Simulation summary

Calculations on Mg2CrSbO6 [P21/m] with r2SCAN+U yield a volume of the unit cell (Z = 2) of 203.6 Å³ and a volume per atom of 10.18 Å³.
With r2SCAN, we obtain for AgCuSc₂O₄ [P6̄m2] a volume of the unit cell (8 atoms) of 106.0 Å³.